First-principles data

Crystal  Space group  System  experimental value  Functional  Remark  Result
Co0.77P0.23 metallic glass  -  -  -  DFT-r2SCAN  a learned potential made the glass  density d 8.00 g cm⁻³
BeLi2SiS4  I-4  -  -  DFT-r2SCAN  -  calculated smallest direct band-gap energy E_g,dir 3.66 eV
V3Ga  Cmcm  -  -  DFT-r2SCAN  -  R(450 nm) 55 %; R(550 nm) 53 %; R(633 nm) 57 %; R(650 nm) 57 %
Au2NiGeO4  P2/m  -  -  r2SCAN+U  -  mean Bader effective charge Q_B of Ni 1.33 e; mean Bader effective charge Q_B of Au 0.45 e; mean Bader effective charge Q_B of Ge 2.48 e; mean Bader effective charge Q_B of O -1.18 e
Pt2ZrMgSb2  I-42d  -  -  DFT-HSE06  -  calculated energy gap 0.57 eV
Lu2Sn2O7(110)/VFeSb(110)  -  -  -  r2SCAN+rVV10  -  ideal work of separation (W_sep) 1.69 J/m²; shortest film–substrate distance 1.78 Å; interfacial dipole 0.65 eV
Y5PdSe4  C2/m  -  -  DFT-r2SCAN  -  Y 4d projected DOS at the Fermi level (states/eV per Y atom) 0.77; Pd 4d projected DOS at the Fermi level (states/eV per Pd atom) 0.091; Se 4p projected DOS at the Fermi level (states/eV per Se atom) 0.076
LaMg2(110)/AlSb(110)  -  -  -  r2SCAN+rVV10  -  shortest film–substrate distance 2.71 Å; interfacial dipole -1.23 eV
amorphous Cu71W15B14  -  -  -  DFT-r2SCAN  a learned potential made the glass  volumetric mass density 10.540 g cm⁻³; average number of nearest neighbors per atom 11.88; average bond length d_avg 2.525 Å; E_form 0.192 eV per atom
ScAl2Ge  I4/mmm  -  -  DFT-r2SCAN  -  R(450 nm) 64 %; R(550 nm) 63 %; R(633 nm) 61 %; R(650 nm) 60 %
a-Hf0.65Si0.22Y0.13O1.94  -  -  -  r2SCAN+rVV10  a learned potential made the glass  density d 7.34 g cm⁻³
MoW2Te4Se2  P3m1  -  -  HSE06 + SOC  -  a-axis electrical conductivity per relaxation time σ/τ of the undoped material at 300 K 0.0018 ×10¹⁸ per Ω m s; a-axis electrical conductivity per relaxation time σ/τ of the undoped material at 600 K 0.15 ×10¹⁸ per Ω m s; a-axis electrical conductivity per relaxation time σ/τ of the undoped material at 900 K 0.78 ×10¹⁸ per Ω m s
a-O-Zr (33.3 at.% Zr, balance O)  -  Co_i, mean across sites  -  DFT-HSE06  this method missed its lab check; a learned potential made the glass  vertical (Franck–Condon) +1 → +2 transition level above the VBM 2.20 eV; vertical (Franck–Condon) +1 → +2 transition level below the CBM 3.01 eV; vertical (Franck–Condon) 0 → +1 transition level above the VBM 3.11 eV; vertical (Franck–Condon) 0 → +1 transition level below the CBM 2.05 eV
Y3Au2In3  P-62m  -  -  DFT-r2SCAN  -  real part of the dielectric constant at a wavelength of 633 nm -8.3; imaginary part of the relative permittivity at 633 nm 15
ZrHfCuS4  Imma  -  -  DFT-r2SCAN  -  DOS at the Fermi level 0.38 per eV per atom
Pd2MgSr2  C2/m  -  -  DFT-r2SCAN  -  width of the energy range where the principal components of Re ε differ in sign 0.00 eV; ⟨ε_2^inter⟩ (800–2500 nm) 33
OsNaF6  R-3m  -  -  SevenNet-l3i5 (machine-learned potential)  -  lowest q = 0 optical phonon frequency ν_opt (minus sign if imaginary) -84.05 cm^-1
Bi2Mg2Ba  P-3m1  O_Bi  -  DFT-HSE06  -  (+/0) thermodynamic transition level above the valence band edge 0.57 eV; (+/0) thermodynamic transition level below the conduction band edge 0.56 eV; (0/-) thermodynamic transition level above the valence band edge 0.87 eV; (0/-) thermodynamic transition level below the conduction band edge 0.25 eV
scheelite-type YVO4  I41/a  -  YVO4 (I41/amd): band gap 3.8 eV  DFT-r2SCAN  -  calculated E_g (direct) 3.120 eV
CdZnTe2(100) [zincblende (110)]/RbBr(100)  -  -  -  r2SCAN+rVV10  -  ideal work of separation (W_sep) 0.18 J/m²; shortest film–substrate distance 2.77 Å; interfacial dipole 0.87 eV
zincblende manganese mononitride  -  -  -  SevenNet-0 (machine-learned potential)  -  Hill shear modulus 13.71 GPa; Hill Young's modulus E_H 40.06 GPa; elastic constant C11 207.6 GPa; elastic constant C12 151.9 GPa; elastic constant C44 8.17 GPa; Poisson's ratio (Voigt–Reuss–Hill average) 0.461
GaPt2YGe  P4/nmm  -  -  DFT-r2SCAN  -  free-carrier plasma energy without interband screening 4.32 eV; smallest eigenvalue of the unscreened plasma frequency tensor 1.84 eV; lowest volume plasmon energy E_p 14.13 eV; plasmonic quality factor −ε_1/ε_2 at 633 nm 0.45; absorptance averaged over the solar spectrum in the opaque limit 39 %; luminous transmittance T_lum for a 10 nm thin film 33 %
V10Fe  C2/m  -  -  DFT-r2SCAN  -  J_s 0.13 T; spin polarization at E_F 1 %
VLa2LiO6  P-1  T = 300 K  -  DFT-r2SCAN  -  κ_lat 3.9 W/(m·K); k_L (no isotope scattering) 3.9 W/(m·K); lattice contribution to the thermal conductivity with 100 nm grains 3.0 W/(m·K); thermal diffusivity of the lattice 1.7 mm²/s; C_V/V 2.29 MJ/(m³ K); heat-capacity-weighted anharmonic phonon linewidth as a percentage of frequency 2.1